Crystal	Symmetry	System	Theory	Remark	Result
CdHg3ZnS5	Cm, no. 8	neutral Hg_S (site 1 of 5), simulation box of 30 atoms	r2SCAN	-	avg. 1NN radial relaxation around the defect (+ outward, − inward) 0.270 Å; maximum host-atom displacement 0.482 Å
PrMgSn	I4/mmm, no. 139	-	r2SCAN	-	G 39.0 GPa; elastic modulus (E) 95.1 GPa; Poisson's ratio (μ) 0.22; crystal density 5.63 g cm⁻³; bulk modulus B 56.3 GPa; elastic anisotropy index Aᵁ 0.67
CoB (cobalt monoboride)	Pnma, no. 62	+1.5% equibiaxial strain in (010)	MACE-MPA-0 (machine-learned potential)	-	minimum optical phonon frequency ω_min at the Γ point (imaginary modes negative) 167.9 cm^-1
NaC6O2Br4	P21/c, no. 14	-	r2SCAN+rVV10	-	second-order elastic constant C44 8.7 GPa; second-order elastic constant C55 9.3 GPa; second-order elastic constant C66 8.4 GPa; second-order elastic constant C15 -2.0 GPa; second-order elastic constant C25 -3.5 GPa; second-order elastic constant C35 -0.5 GPa
La5CoSn	P4/mmm, no. 123	-	r2SCAN	-	formation energy from the elements -0.3 eV atom⁻¹
SrCa6Ag2	C2/m, no. 12	-	r2SCAN	-	number of electrons in occupied 4d states per Ag atom 9.9; centroid of the occupied Ag 4d PDOS (E_F = 0) -5.09 eV
luzonite-type In3GaAs4	P-43m	As vacancy	DD-RSH-CAM	-	transition level ε(1+/0) measured from the VBM 0.66 eV; transition level ε(1+/0) measured down from the CBM 0.00 eV
SrV2O6 (strontium metavanadate)	C2/m, no. 12	-	r2SCAN	-	G 22.4 GPa; elastic modulus (E) 52.4 GPa; Poisson's ratio (μ) 0.17; crystal density 3.43 g cm⁻³; bulk modulus B 14.1 GPa; elastic anisotropy index Aᵁ 13
half-Heusler TaCoSn	F-43m, no. 216	-	r2SCAN	-	Fröhlich polaron constant α of conduction electrons 0.377; polaron binding energy E_pol (electron) 14 meV; electron polaron effective mass 1.3 mₑ; dimensionless Fröhlich hole–phonon coupling constant 0.380; binding energy of the hole polaron 15 meV; h⁺ polaron eff. mass 1.4 mₑ
C14 Laves phase ThMn2	P63/mmc	-	r2SCAN	metallic, and in good metals electrons carry most of the heat	B/G ratio 1.24; v_l 3.69 km s⁻¹; shear wave velocity 2.30 km s⁻¹; Debye sound velocity v_D 2.54 km s⁻¹; characteristic Debye temperature Θ 276 K; κ_min 0.62 W m⁻¹ K⁻¹
ordered Ta0.5Nb0.5Rh3	P4/mmm, no. 123	-	HSE06	doubtful: it includes the strain energy of another functional's geometry	formation energy from the elements -0.8 eV atom⁻¹
Mg8B5N10I	Imma, no. 74	B_N, Wyckoff 16j, x = 0.14, y = 0.12, z = 0.1	r2SCAN with HSE06 band edges	further charges may be stable	no. of unpaired e⁻ (charge +4) 0.00; no. of unpaired e⁻ (charge +3) 1; no. of unpaired e⁻ (charge +1) 1; no. of unpaired e⁻ (charge 0) 2; no. of unpaired e⁻ (charge -1) 1
ZrTi2Al	P4/mmm, no. 123	-	r2SCAN	-	density of states at the Fermi level 0.55 per eV per atom
β-gallium sesquioxide	-	bromine hopping between interstitial positions, q=-1	HSE06	In r2SCAN a form with the displaced host atom further from the guest, or the host further rearranged, lies up to 0.2 eV below the lowest compact form; r2SCAN's value in the smaller cell, where this and the later corrections are taken, differs from the larger cell's by 0.21 eV; this method missed its lab check	E_mig for diffusion along [0 1 0] 0.70 eV
Fe4Co	Fmmm, no. 69	-	r2SCAN	-	G 87.9 GPa; elastic modulus (E) 228 GPa; Poisson's ratio (μ) 0.30; crystal density 8.14 g cm⁻³; bulk modulus B 188 GPa; elastic anisotropy index Aᵁ 0.82
BaMo3O10 (barium trimolybdate)	P21/c, no. 14	-	HSE06	-	high-frequency dielectric constant ε_∞ 4.11; refractive index (RI) 2.03; refractive index anisotropy (Δn) 0.217; below-bandgap Fresnel reflectance 0.115; electronic polarizability α_e 23.6 Å³ per formula unit